formula	symmetry	functional	result
Hg1 I4 Na2	#111	r2SCAN	cell volume V 305.4 Å³; number of formula units Z 1
Ba1 Cu1 F1 Te1	#129	LDA	cell volume (Z = 2) 170.0 Å³
In3 Ir2	#164	LDA	unit cell volume (5 atoms) 94.80 Å³; volume per atom 18.96 Å³
Fe3Ga2	P4/mmm	r2SCAN	volume of the conventional unit cell 252.0 Å³; number of formula units Z 4
ordered SnSe1.5Te0.5	#156	r2SCAN+D3(BJ)	unit cell volume (6 atoms) 166.9 Å³
As1 Se2	#12	r2SCAN+D3(BJ)	volume of the unit cell (12 atoms) 306.1 Å³
Al2 As1 Bi1	#122	HSE06+D3	unit-cell volume (Z = 4) 414.2 Å³
Al2 In1	#164	r2SCAN	cell volume V 58.39 Å³; number of atoms in the cell 3; volume per atom 19.46 Å³